Calculated properties

* Ga₂Al₄P₅As (Cm): r²SCAN conventional cell volume 499.0 Å³, number of atoms in the cell 24
* HfTiTa₂Ge₂ (hafnium titanium tantalum germanide) (I4mm): BEEF-vdW conventional cell volume (12 atoms) 215.7 Å³, volume per atom 17.98 Å³
* NaSbO(O2) (C2/m): r²SCAN conventional cell volume (Z = 4) 320.6 Å³
* TaWMoAs₃ (tantalum tungsten molybdenum arsenide) (P3m1): GGA-PBEsol conventional cell volume (Z = 1) 97.70 Å³